DFT results

| compound | space group | system | method | remark | result |
|---|---|---|---|---|---|
| SrAu4Al2 | I4/mmm, no. 139 | - | r²SCAN | - | partial DOS of Sr 4d states at E_F per eV and Sr atom 0.38; partial DOS of Au 5d states at E_F per eV and Au atom 0.073; partial DOS of Al 3p states at E_F per eV and Al atom 0.37 |
| CsMn2P6O18 | P-1, no. 2 | - | r2SCAN+U | - | n-type DOS effective mass 10 m_0; 300 K effective density of conduction-band states N_C 7.9e+20 cm⁻³; energy separation to the next conduction band of the same spin 2.24 eV; m_dh* 18 m_0; effective density of states for holes at T = 300 K 1.9e+21 cm⁻³; E(VB) − E(VB−1) in the spin channel of the valence-band maximum 0.32 eV |
| CaCoSi2O6 | C2/c, no. 15 | absolute temperature 600 K | r2SCAN+U | - | lattice thermal conductivity along the a axis within a single 100 nm grain 2.7 W/(m·K); lattice contribution to the thermal conductivity along b within one grain of size 100 nm 2.4 W/(m·K); κ_L along c in a single 100 nm grain 4.7 W/(m·K) |
| Zr2AuZn6 | P-3m1, no. 164 | - | r²SCAN | - | shortest Zn–Zn distance 2.52 Å; nearest-neighbour Au–Zn distance 2.55 Å; nearest-neighbour Zr–Zn distance 2.97 Å |
| SrAg | Cmcm, no. 63 | - | r²SCAN | - | real dielectric function ε_1(633 nm) -8.6; absorptive part ε_2 of the complex permittivity for 633 nm light 10 |
| W3Cr | Fm-3m, no. 225 | - | r²SCAN | - | shear modulus of elasticity 150 GPa; Young's modulus E 384 GPa; lateral contraction ratio ν 0.28; crystal density 16.8 g/cm3; B 295 GPa; universal anisotropy index A^U 0.12 |
| Ni(111)/CaCO3(10−14) (calcite structure) stack | - | - | r2SCAN+rVV10 | - | equilibrium interfacial distance d_0 2.20 Å |
| Fr3Sn2Br9 | P-3m1 | - | r2SCAN+rVV10 | - | density of states at the Fermi level 0.025 per eV per atom |
| Mg2NbRh3 | P4/mmm | - | r²SCAN | - | maximum ρλ over the transport axes 26.8 ×10⁻¹⁶ Ω m² |
| half-Heusler TiPtGe | F-43m, no. 216 | under uniaxial strain of +2% in the [111] direction | AM05 | - | theoretical minimum direct energy gap 1.693 eV |
| Ba2ScV3O11 | P2_1/c, no. 14 | - | r²SCAN | - | mean atoms-in-molecules (AIM) basin volume for Ba 23.7 Å^3; mean atoms-in-molecules (AIM) basin volume for Sc 9.6 Å^3; mean atoms-in-molecules (AIM) basin volume for V 7.5 Å^3; mean atoms-in-molecules (AIM) basin volume for O 15.9 Å^3 |
| quartz-type germanium dioxide | - | complex of a F atom occupying an O lattice site and an O vacancy defect | HSE06 | shallow levels aren't counted | minimum stable defect charge q -1 e |
| NiCu2In | P4/mmm, no. 123 | - | r²SCAN | - | product of resistivity and electron mean free path in the ab plane 7.663 10⁻¹⁶ Ω m²; product of resistivity and electron mean free path along the c direction 8.677 10⁻¹⁶ Ω m² |
| AgC3N2H6S | P-1, no. 2 | - | r2SCAN+rVV10 | - | energy above hull (E_hull) 168 meV/atom; atomization energy per atom 4.16 eV atom⁻¹; crystal density 2.54 g/cm3 |
| BaGa2Se4 | Cccm, no. 66 | hole-type charge carriers | r2SCAN + spin-orbit coupling | - | peak relaxation-time-normalized power factor at 300 K with S at least 100 μV K⁻¹ in absolute value 8.5 ×10¹⁰ W/(m K² s) |
| Cs2LiTlCl6 | Fm-3m, no. 225 | (001)-plane biaxial strain: +0.5% | SevenNet-l3i5 (machine-learned potential) | - | volume per atom 30.0 Å³/atom |
| CaAu2GeSe4 | I222, no. 23 | - | r2SCAN+rVV10 | - | layer thickness between outermost atomic planes 3.06 Å; centre-to-centre layer separation in the crystal 4.39 Å; d_min (interlayer, atom to atom) 3.31 Å |
| Hf3Si3N8 | C2, no. 5 | (001)-plane biaxial strain: +0.5% | PBEsol | - | theoretical minimum direct energy gap 1.798 eV |
| C12H12Br4CuN2 | P-1, no. 2 | (100)-plane biaxial strain: +1.6% | MVS | doubtful: a missing or small moment may come from starting with too little spin, or none | electronic DOS in a window of about ±0.4 eV centered on the Fermi energy 0.080 states/eV per atom |
| Sb2S2Se | R-3m, no. 166 | (0001)-plane biaxial strain: -2.25% | r2SCAN+D3(BJ) | - | frequency of the lowest Γ-point optical mode (negative values denote imaginary frequencies) 56.61 cm-1 |
| AuSn | I4/mmm, no. 139 | - | r²SCAN | - | absorption cross section per unit volume of a small sphere in water from 400 to 700 nm 7.1 μm²/μm³; absorption cross section per unit volume of a small sphere in water from 700 to 1350 nm 1.7 μm²/μm³ |
| C14H15BrO4S | P-1, no. 2 | - | r2SCAN+rVV10 shifted to the HSE06 gap | - | long-wavelength limit of the optical refractive index n_∞ 1.74; ε_∞ 3.02; index of refraction n for 589 nm light 1.78; birefringence in the long-wavelength limit 0.271; optical birefringence at 589 nm 0.311; Abbe number V_d 26 |
| La2CoRuO8 | P-1 | - | r2SCAN+U shifted to the HSE06 gap | - | theoretical excess of the optical onset over the energy gap 0.03 eV; absorption threshold for vertical transitions at α = 10 μm⁻¹ 1.45 eV; linear absorption coefficient (direct transitions, 589 nm) 31 per μm; η_max of an ideal 0.5 μm thick solar cell (direct transitions only) 31.9 % |
| Sn4(C2O4)(PO4)2 | P2_1/c, no. 14 | O(1s) photoemission peak, reference: IrO2, in space group 136 | r²SCAN | - | core-electron binding energy (CEBE) measured from the VB top 530.45 eV; XPS binding energy shift 0.45 eV; core-level shift excluding final-state screening -1.80 eV; final-state contribution to the core-level shift 2.25 eV |